Calculated properties

With DFT (PBEsol), we obtain for hexagonal Al1 B8 Mg2 Ta1 (P6/mmm) a unit cell volume of 109.0 Å³ and a number of atoms in the cell of 12.

Calculations on zinc oxide (ZnO) with MACE-MPA-0+D3(BJ) (machine-learned potential) yield a unit cell volume (Z = 2) of 48.62 Å³.

With r2SCAN meta-GGA, we obtain for CdPbSnSe3 (P3m1) a unit cell volume (6 atoms) of 159.3 Å³.

With r2SCAN meta-GGA, we obtain for MgPdC (P3) a unit cell volume (72 atoms) of 970.6 Å³.

With vdW-DF3-opt2, we obtain for triclinic F1 Ga1 H2 O2 (P-1) a unit cell volume of 203.8 Å³ and a number of formula units Z of 4.

Calculations on tetragonal Nb1 Ti1 Zn2 (P4/mmm) with r2SCAN meta-GGA yield a unit cell volume (Z = 1) of 61.87 Å³ and a volume per atom of 15.47 Å³.

Calculations on IrTeBr (P63mc) with r²SCAN+rVV10 yield a unit-cell volume of 152.7 Å³ and a number of formula units Z of 2.

With r²SCAN+rVV10, we obtain for Y2Ni2AlGa3 (Cm) a volume of the unit cell of 273.6 Å³, a number of atoms in the cell of 16 and a volume per atom of 17.10 Å³.

With DFT (PBEsol), we obtain for wurtzite gallium antimonide (P6_3mc) a cell volume V of 114.3 Å³ and a number of atoms in the cell of 4.

Calculations on tetragonal Nb4 Ta3 (I4/mmm) with r2SCAN meta-GGA yield a volume of the unit cell of 252.6 Å³, a number of atoms in the cell of 14 and a volume per atom of 18.04 Å³.

With PET-OMat-S (machine-learned potential), we obtain for rhombohedral Ni1 S6 Ti3 (R-3) a cell volume V (hexagonal axes, Z = 3) of 509.0 Å³ and a volume per atom of 16.97 Å³.

With r2SCAN meta-GGA, we obtain for cubic C6 Y1 (Pm-3m) a conventional cell volume (Z = 1) of 66.84 Å³.

With r²SCAN+rVV10, we obtain for 1T'-molybdenum ditelluride a cell volume (Z = 4) of 312.7 Å³.

Calculations on monoclinic Ba1 Be2 O8 P2 (C2/c) with r2SCAN meta-GGA yield a volume of the unit cell of 678.6 Å³ and a number of formula units Z of 4.

Calculations on orthorhombic Hg3 K2 Se4 (Pbcn) with r²SCAN+rVV10 yield a unit cell volume of 1043 Å³, a number of formula units Z of 4 and a volume per atom of 28.97 Å³.

Calculations on orthorhombic Ag1 Cu1 O4 Y2 (Amm2) with r2SCAN meta-GGA yield a unit-cell volume of 2096 Å³, a number of atoms in the cell of 160 and a volume per atom of 13.10 Å³.